compound  symmetry  functional  result
MnSnVSe3  Cmcm  DFT-r2SCAN  energy above the convex hull 156 meV per atom; cohesive energy of the solid 3.79 eV/atom; Fermi-level density of states 0.38 per eV per atom; band-structure Sommerfeld coefficient γ_band 5.28 mJ/(mol K²); ρ 5.52 g/cm³; DFT+SOC formation energy -0.664 eV/atom
Zr4AsN3  P63/mmc  DFT-r2SCAN  energy above the convex hull 96 meV per atom; cohesive energy of the solid 6.70 eV/atom; Fermi-level density of states 0.19 per eV per atom; band-structure Sommerfeld coefficient γ_band 3.52 mJ/(mol K²); ρ 7.22 g/cm³